| Compound | Space group | System | Functional | Result |
|---|---|---|---|---|
| CoNiV4Se8 | P-1 | - | optB88-vdW | density of states within about 0.4 eV of the Fermi energy 0.801 states/eV per atom |
| BaxSr1−xCu2O2 (x = 0.125) | #141 | substitutionally disordered alloy | HSE | theoretical electronic band gap Eg with SOC included 3.12 eV |
| LaRh4Bi12 | #204 | - | r2SCAN+rVV10 | volume 27 Å³ per atom |
| rhombohedral gallium oxide (10-11)/Na2HgO2(001) interface | - | - | r2SCAN+rVV10 with HSE06 band edges | valence band lineup (film measured from the substrate) -2.43 eV; conduction band lineup (film measured from the substrate) -0.59 eV |